DFT results

Crystal  Space group  Case  Theory  Result
Zn2TeSe  P-4m2  -  r²SCAN+rVV10 with HSE06 band edges  p-type pinning level above the valence band edge -0.53 eV; n-type doping limit (E_CBM − E_F) -0.01 eV
SiGe  P-6m2, #187  +1.5% isotropic strain within the (10-10) plane  r2SCAN  calculated minimum direct band gap 0.897 eV